Calculated properties

Sc2Zr3Si3C [P63/mcm] by DFT (r2SCAN) -> cell volume V (Z = 2) 310.9 Å³
Li3Fe2O5 [C2/m] by r2SCAN+U -> unit cell volume 171.8 Å³, number of formula units Z 2, volume per atom 8.590 Å³
tetragonal scheelite bismuth vanadate [I4_1/a] by TM -> unit cell volume (Z = 4) 305.9 Å³
ZnTiCl6 [R-3] by PET-MAD-S 1.6 (machine-learned potential) -> unit cell volume (hexagonal axes) 525.1 Å³, number of atoms in the cell 24
orthorhombic Sb2Se3 [Pnma] by MACE-MPA-0 (a learned potential that was trained on PBE), at its own relaxed structure and not DFT's -> unit cell volume (20 atoms) 620.0 Å³
GeO [Cmce] by rVV10 -> cell volume V (16 atoms) 249.8 Å³
NaInSnS4 [P4122] by DFT (r2SCAN) -> unit cell volume 666.1 Å³, number of atoms in the cell 28
Bi2Hg3S2Cl8 [C2/m] by DFT (PBEsol) -> cell volume 792.6 Å³, number of formula units Z 2
InGa3AsN3 [Pm] by PET-OMAD-S (machine-learned potential) -> conventional cell volume 117.9 Å³, number of atoms in the cell 8, volume per atom 14.74 Å³
K3SbS4 (potassium thioantimonate) [R3c] by DFT (r2SCAN) -> volume of the unit cell (hexagonal axes) 1408 Å³, number of atoms in the cell 48
ZrSiO4 (zirconium silicate) [P-42_1m] by LAK -> unit cell volume (Z = 2) 124.1 Å³
Cs2KScI6 [Fm-3m] by DFT (PBE) -> cell volume 1984 Å³, number of formula units Z 4